Calculated properties

Calculations on SrPaBr6 (space group C2/c) with r2SCAN+rVV10 yield an electron mass (at 21° from [101]) of 29 m_e.
With r2SCAN, we obtain for Mn<sub>2</sub>Zr<sub>3</sub>S<sub>8</sub> (space group #12) an electron mass (along b) of 0.38 m_e, an electron mass (at 12° from c) of 1.0 m_e and an electron mass (at 12° from the normal to the bc plane) of 8.0 m_e.
With r2SCAN+rVV10, we obtain for ZrRuI<sub>6</sub> (space group #157) an electron mass (in the ab plane) of 2.4 m_e and an electron mass (along c) of 1.1 m_e.
With r2SCAN+U, we obtain for La<sub>3</sub>Cr<sub>4</sub>AmO<sub>12</sub> (space group #6) an electron mass (along a) of 7.8 m_e and an electron mass (along c) of 13 m_e.
With r2SCAN, we obtain for Rb<sub>2</sub>YBiO<sub>4</sub> (space group #10) an electron mass (along b) of 0.42 m_e, an electron mass (at 12° from [101]) of 0.89 m_e and an electron mass (at 18° from [10−1]) of 4.4 m_e.
Calculations on Mn<sub>6</sub>O<sub>7</sub>F<sub>5</sub> (space group #1) with r2SCAN+U yield an electron mass (at 5° from [10−1]) of 5.7 m_e and an electron mass (at 20° from [101]) of 22 m_e.
With r2SCAN+U, we obtain for Bi<sub>2</sub>MnSnO<sub>6</sub> (space group #146) an electron mass (in the ab plane) of 1.2 m_e and an electron mass (along c) of 0.70 m_e.
With r2SCAN+rVV10, we obtain for RbHg2TcBr8 (space group P-1) an electron mass (along a) of 1.8 m_e and an electron mass (at 8° from c) of 9.5 m_e.
With r2SCAN+rVV10, we obtain for Ca2Ti2O5Br2 (space group I4/mmm) an electron mass (in the ab plane) of 0.61 m_e.
With r2SCAN, we obtain for AlTi<sub>2</sub>V<sub>2</sub>S<sub>8</sub> (space group #44) an electron mass (along b) of 0.52 m_e and an electron mass (along a) of 0.66 m_e.
Calculations on α-NaFeO2-type KBiS<sub>2</sub> with r2SCAN+rVV10 yield an electron mass (in the ab plane) of 0.20 m_e and an electron mass (along c) of 2.8 m_e.
With r2SCAN, we obtain for Ca<sub>2</sub>BiTaO<sub>6</sub> (space group #148) an electron mass (in the ab plane) of 0.73 m_e and an electron mass (along c) of 2.2 m_e.
Calculations on KCaSiO3(OH) (space group P21) with r2SCAN yield an electron mass (along b) of 0.50 m_e, an electron mass (at 11° from the normal to the bc plane) of 0.51 m_e and an electron mass (at 11° from c) of 0.57 m_e.
Calculations on Na2LaYTe4 (space group P2/m) with r2SCAN+rVV10 yield an electron mass (at 2° from a) of 0.48 m_e, an electron mass (along b) of 0.49 m_e and an electron mass (at 2° from the normal to the ab plane) of 0.68 m_e.
Calculations on C14H16N2NiO6 (space group P21/c) with r2SCAN+rVV10 yield an electron mass (along b) of 2.2 m_e, an electron mass (at 11° from the normal to the bc plane) of 3.3 m_e and an electron mass (at 11° from c) of 7.0 m_e.
With r2SCAN, we obtain for Na<sub>2</sub>Be<sub>2</sub>F<sub>7</sub> (space group #12) an electron mass (at 2° from a) of 2.2 m_e.
With r2SCAN, we obtain for CaIrO<sub>4</sub> (space group #7) an electron mass (at 8° from c) of 1.4 m_e, an electron mass (along b) of 2.0 m_e and an electron mass (at 8° from the normal to the bc plane) of 5.6 m_e.
With r2SCAN, we obtain for 4BS (Pb<sub>5</sub>O<sub>4</sub>(SO<sub>4</sub>)) an electron mass (at 6° from a) of 0.57 m_e, an electron mass (at 6° from the normal to the ab plane) of 0.87 m_e and an electron mass (along b) of 0.90 m_e.
Calculations on C<sub>22</sub>H<sub>16</sub>N<sub>2</sub>O<sub>12</sub> (space group #2) with r2SCAN+rVV10 yield an electron mass (at 13° from [1−11]) of 1.8 m_e, an electron mass (at 12° from b) of 3.3 m_e and an electron mass (at 27° from [11−1]) of 7.7 m_e.
Calculations on CsKPtSe<sub>2</sub> (space group #44) with r2SCAN+rVV10 yield an electron mass (along a) of 0.43 m_e, an electron mass (along b) of 0.73 m_e and an electron mass (along c) of 5.8 m_e.
With r2SCAN, we obtain for SrCu(SO<sub>4</sub>)<sub>2</sub> (space group #2) an electron mass (at 19° from a) of 8.9 m_e.
With r2SCAN+rVV10, we obtain for PbAuF4 (space group P-1) an electron mass (at 15° from [1−11]) of 0.69 m_e, an electron mass (at 7° from b) of 4.0 m_e and an electron mass (at 27° from [10−1]) of 27 m_e.
Calculations on AgInHfTe<sub>3</sub> (space group #11) with r2SCAN+rVV10 yield an electron mass (along b) of 0.39 m_e, an electron mass (at 4° from the normal to the ab plane) of 1.2 m_e and an electron mass (at 4° from a) of 1.7 m_e.
With r2SCAN+U, we obtain for NaFe<sub>3</sub>(SO<sub>4</sub>)<sub>2</sub>(OH)<sub>6</sub> (space group #5) an electron mass (at 12° from the normal to the ab plane) of 48 m_e.
Calculations on VSe<sub>2</sub>O<sub>6</sub> (space group #103) with r2SCAN+U yield an electron mass (in the ab plane) of 38 m_e and an electron mass (along c) of 2.4 m_e.
With r2SCAN+rVV10, we obtain for RbPaSe2Cl (space group P21/m) an electron mass (along b) of 7.3 m_e and an electron mass (along c) of 46 m_e.
With r2SCAN+rVV10, we obtain for Ho<sub>3</sub>NTe<sub>3</sub> (space group #14) an electron mass (normal to the ab plane) of 0.69 m_e, an electron mass (along b) of 1.6 m_e and an electron mass (along a) of 1.6 m_e.
Calculations on barium platinate (space group P6_3mc, #186) with r2SCAN yield an electron mass (in the ab plane) of 4.3 m_e and an electron mass (along c) of 1.1 m_e.
With r2SCAN, we obtain for Er4(Te4O10)(SO4)4 (space group P-1) an electron mass (along c) of 0.52 m_e, an electron mass (at 2° from a) of 4.1 m_e and an electron mass (normal to the ac plane) of 17 m_e.
With r2SCAN, we obtain for SrSmAlO<sub>4</sub> (space group #107) an electron mass (in the ab plane) of 0.50 m_e and an electron mass (along c) of 0.72 m_e.
Calculations on C<sub>4</sub>H<sub>12</sub>CaO<sub>10</sub> (space group #2) with r2SCAN+rVV10 yield an electron mass (along a) of 3.3 m_e, an electron mass (at 15° from [01−1]) of 5.9 m_e and an electron mass (at 19° from the normal to the ac plane) of 23 m_e.
With r2SCAN, we obtain for Cu<sub>6</sub>PS<sub>5</sub>Br (space group #161) an electron mass (in the ab plane) of 0.69 m_e and an electron mass (along c) of 0.46 m_e.